Calculated properties

Task: estimate the r2SCAN+rVV10 result for CdAl12O19 (cadmium aluminum oxide) (P6_3/mmc) (gap: HSE06, wavelength: 589, thickness: 500).
Answer: calculated E_P at the smallest direct gap 0.00 eV

Task: estimate the r²SCAN result for zinc-blende boron arsenide.
Answer: calculated E_P at the smallest direct gap 13.17 eV